tetragonal SnO, N–N complex (N_O–N_O)
functional: DFT-HSE06
remark: shallow levels aren't counted
only stable charge state: -2 e

ZB GaAs, Si–Se complex (Si_As–Se_As)
functional: DFT-HSE06
remark: shallow levels aren't counted
only stable charge state: 0 e